{"formula": "Hf2Po", "sg": "C2/m", "xc": "r²SCAN", "total spin moment [μB/formula unit]": 0.00}
{"formula": "Sr2AgO2Cl", "sg": "R-3m", "xc": "r²SCAN", "total spin moment [μB/formula unit]": 0.00}
{"formula": "Mn3Se2S", "sg": "Pmmn", "xc": "r2SCAN+rVV10", "total spin moment [μB/formula unit]": 0.00}
{"formula": "Rb(O2)F2", "sg": "P-1", "xc": "r2SCAN+rVV10", "total spin moment [μB/formula unit]": 0.00}
{"formula": "NaTiO2", "sg": "Pmmn", "xc": "r²SCAN", "total spin moment [μB/formula unit]": 0.00}
{"formula": "thulium platinum silicide TmPt3Si2", "sg": "C2/m", "xc": "r²SCAN", "remark": "4f moments left out", "total spin moment [μB/formula unit]": 0.00}
{"formula": "YFe2Al", "sg": "Pmma", "xc": "r²SCAN", "remark": "the magnetic order is undecided", "total spin moment [μB/formula unit]": 4.22}
{"formula": "PdAsP", "sg": "P213", "xc": "r²SCAN", "total spin moment [μB/formula unit]": 0.00}
{"formula": "CuFe2IO6", "sg": "R3", "xc": "r²SCAN", "total spin moment [μB/formula unit]": 0.00}
{"formula": "CoSnF6", "sg": "R-3", "xc": "r2SCAN+U", "total spin moment [μB/formula unit]": 0.00}
{"formula": "Nd2MgNi2 intermetallic", "sg": "P4/mbm", "xc": "r²SCAN", "remark": "4f moments left out", "total spin moment [μB/formula unit]": 0.00}
{"formula": "magnesium iron fluoride Mg3FeF8", "sg": "Cmmm", "xc": "GGA-PBEsol", "remark": "another spin order may be lower", "total spin moment [μB/formula unit]": 4.00}
{"formula": "GdAg8Hg15ZnB7Se32", "sg": "P-4", "xc": "r²SCAN", "remark": "the magnetic order is undecided", "total spin moment [μB/formula unit]": 7.00}
{"formula": "rubidium lithium telluride RbLi6Te", "sg": "P4/mmm", "xc": "r2SCAN+rVV10", "total spin moment [μB/formula unit]": 0.91}
{"formula": "NbVO5", "sg": "P21/c", "xc": "r2SCAN+U", "total spin moment [μB/formula unit]": 0.00}
{"formula": "HfNi6Si4", "sg": "R-3m", "xc": "GGA-PBEsol", "total spin moment [μB/formula unit]": 0.00}
{"formula": "praseodymium lutetium selenide PrLuSe3", "sg": "Pnma", "xc": "r2SCAN+rVV10", "remark": "4f moments left out", "total spin moment [μB/formula unit]": 0.00}
{"formula": "Mg4HgS5", "sg": "I4/m", "xc": "r²SCAN", "total spin moment [μB/formula unit]": 0.00}
{"formula": "Ag3Cu8AuO6", "sg": "C2/m", "xc": "r2SCAN+U", "total spin moment [μB/formula unit]": 0.00}
{"formula": "Mo8Cr intermetallic", "sg": "I4/mmm", "xc": "r²SCAN", "total spin moment [μB/formula unit]": 0.00}
{"formula": "Cu3TaTe2S2", "sg": "Cmm2", "xc": "r2SCAN+rVV10", "total spin moment [μB/formula unit]": 0.00}
{"formula": "tantalum arsenide", "sg": "P63/mmc", "xc": "r²SCAN", "total spin moment [μB/formula unit]": 0.00}
{"formula": "RbGd(CO3)2", "sg": "C2/c", "xc": "r2SCAN+rVV10", "remark": "the magnetic order is undecided", "total spin moment [μB/formula unit]": 0.00}
{"formula": "Mn3PtPd2 intermetallic", "sg": "P4/mmm", "xc": "GGA-PBEsol", "remark": "not the ground state", "total spin moment [μB/formula unit]": 13.15}
{"formula": "Mg2CdBe2Te5", "sg": "Cc", "xc": "r2SCAN+rVV10", "total spin moment [μB/formula unit]": 0.00}
{"formula": "NiAgC4N4", "sg": "Cmcm", "xc": "r2SCAN+D3(BJ)", "remark": "other calculations of this phase find no net moment", "total spin moment [μB/formula unit]": 1.0}
{"formula": "Yb2FeS4", "sg": "Fd-3m", "xc": "r²SCAN", "total spin moment [μB/formula unit]": 6.00}
{"formula": "vanadium cobalt silicide V5Co6Si", "sg": "Cmmm", "xc": "GGA-PBEsol", "remark": "another spin order may be lower", "total spin moment [μB/formula unit]": 10.17}
{"formula": "zirconium oxide Zr3O", "sg": "C2/m", "xc": "r²SCAN", "total spin moment [μB/formula unit]": 0.00}
{"formula": "strontium bismuth sulfide SrBi2S4", "sg": "Pnma", "xc": "HSE", "total spin moment [μB/formula unit]": 0.00}
{"formula": "arsenic monosulfide", "sg": "C2/m", "xc": "r2SCAN+rVV10", "total spin moment [μB/formula unit]": 0.00}
{"formula": "zirconium iron hydride ZrFeH", "sg": "Pmma", "xc": "GGA-PBEsol", "remark": "another spin order may be lower", "total spin moment [μB/formula unit]": 0.96}